Calculated properties

Sc2TeS in R3m, +2% biaxial strain in the (11-20) plane / HSE06 / average Fermi velocity: 3.215 10⁵ m/s / strain-induced change in total energy: 9.494 meV per atom / ⟨σ_∥⟩ (tension positive): 3.554 GPa
IrPt in Pmma, on the lattice of CoPt / LDA (remark: doubtful) / average Fermi velocity: 3.630 10⁵ m/s